Simulation summary

* Cu2AgZn (space group Pm, monoclinic): HSE calculated band-gap energy 0.00 eV
* Li3OsBr8 (space group C222): HSE calculated band-gap energy 0.81 eV
* PdAsO4·H2O (space group C2/c, monoclinic): HSE calculated band-gap energy 2.84 eV
* MnPd2Ga (space group Fm-3m, cubic): OFR2 calculated band-gap energy 0.00 eV
* Tl5BrCl5 (space group C2/m, monoclinic): r2SCAN+rVV10 calculated band-gap energy 0.00 eV
* ordered Sn1.5GeSi0.5N4 (space group R3m, rhombohedral), pressure: 6 GPa: HSE12 calculated band-gap energy 2.53 eV
* SnTa2O6 (space group C2/m, monoclinic): GW (G0W0@r2SCAN) calculated band-gap energy 3.98 eV
* NaCrTiS4 (space group Cm, monoclinic), pressure: 2.5 GPa: HSE calculated band-gap energy 1.05 eV
* alpha-Sn (space group Fd-3m), +0.8% uniaxial strain along [001]: HSE03 calculated band-gap energy 0.00 eV; vs measured: unstrained Sn (α, Fd-3m): band gap = 0.0 eV (0 K)
* NaGeSi2As3 (space group P63/m): HSE calculated band-gap energy 1.68 eV
* Cs2NaCuF6 (space group Fm-3m): HSE calculated band-gap energy 4.06 eV
* ordered CaTe0.25S0.75 (space group R3m, rhombohedral): G0W0 with spin-orbit coupling calculated band-gap energy 3.53 eV